First-principles data

ZnMoF5 (No. 14) was studied in r2SCAN+U, where its energy above hull equals 67 meV/atom and its density equals 4.46 g/cm³. Within r2SCAN+rVV10, Fr4BiSbCl12 (P4/mmm) is found to have an energy above hull of 0.0 meV/atom, a density of 4.72 g/cm³ and a formation energy with spin-orbit coupling of -1.679 eV/atom.